{"formula": "cubic BiPd6Fe", "sg": "Fm-3m", "case": "transition: Néel", "xc": "PBE force theorem", "θCW (magnetic force theorem) [K]": -307}
{"formula": "LiMnAs", "sg": "P4/nmm", "case": "transition: Néel", "xc": "PBE force theorem", "θCW (magnetic force theorem) [K]": -2871}
{"formula": "tetragonal MnRb2Br5", "sg": "P4/mmm", "case": "transition: Néel", "xc": "PBE force theorem", "θCW (magnetic force theorem) [K]": -370, "width of the magnon spectrum from force-theorem calculations [meV]": 51, "magnon speed vm (force theorem) [km s⁻¹]": 40.4}
{"formula": "La2Mn2Si2C", "sg": "C2/m", "case": "transition: Néel", "xc": "PBE force theorem", "θCW (magnetic force theorem) [K]": -479, "width of the magnon spectrum from force-theorem calculations [meV]": 123, "magnon speed vm (force theorem) [km s⁻¹]": 46.2}
{"formula": "L12 Fe3Ga", "sg": "Pm-3m", "case": "transition: Curie", "xc": "PBE force theorem", "θCW (magnetic force theorem) [K]": 1734, "width of the magnon spectrum from force-theorem calculations [meV]": 521, "force-theorem spin wave stiffness coefficient [meV Å²]": 598}
{"formula": "tetragonal FeGeP2", "sg": "I-42d", "case": "transition: Néel", "xc": "PBE force theorem", "θCW (magnetic force theorem) [K]": -608, "width of the magnon spectrum from force-theorem calculations [meV]": 214, "magnon speed vm (force theorem) [km s⁻¹]": 81.7}
{"formula": "rhombohedral cobalt metagermanate", "sg": "R-3", "case": "transition: Néel", "xc": "PBE force theorem", "θCW (magnetic force theorem) [K]": 221, "width of the magnon spectrum from force-theorem calculations [meV]": 109, "magnon speed vm (force theorem) [km s⁻¹]": 6.7, "expt.": "CoGeO3 (monoclinic, C2/c): Curie-Weiss temperature = -14 K"}
{"formula": "Sr2LaMn2O7", "sg": "I4mm", "case": "transition: Curie", "xc": "PBE force theorem", "θCW (magnetic force theorem) [K]": 106}
{"formula": "orthorhombic CuPdFe", "sg": "Imm2", "case": "transition: Curie", "xc": "PBE force theorem", "θCW (magnetic force theorem) [K]": 1162, "width of the magnon spectrum from force-theorem calculations [meV]": 263, "force-theorem spin wave stiffness coefficient [meV Å²]": 507}
{"formula": "cubic double perovskite RuCrSr2O6", "case": "transition: Curie", "xc": "PBE force theorem", "θCW (magnetic force theorem) [K]": -677}
{"formula": "Mn2FePt4Ga", "sg": "I4/mmm", "case": "transition: Néel", "xc": "PBE force theorem", "θCW (magnetic force theorem) [K]": -452, "width of the magnon spectrum from force-theorem calculations [meV]": 154, "magnon speed vm (force theorem) [km s⁻¹]": 46.3}
{"formula": "monoclinic CrMnO2", "sg": "C2/c", "case": "transition: Curie", "xc": "PBE force theorem", "θCW (magnetic force theorem) [K]": -1229, "width of the magnon spectrum from force-theorem calculations [meV]": 147, "force-theorem spin wave stiffness coefficient [meV Å²]": 1171}